Simulation summary

r²SCAN gives RbHo(SO4)2 in P-3 a minimum S–O interatomic distance of 1.45 Å, a minimum Ho–O interatomic distance of 2.22 Å and a minimum Rb–O interatomic distance of 3.13 Å.
r2SCAN+rVV10 predicts that ordered FrI0.5Br0.5 in R-3m has a minimum Fr–Br interatomic distance of 3.70 Å and a minimum Fr–I interatomic distance of 3.89 Å.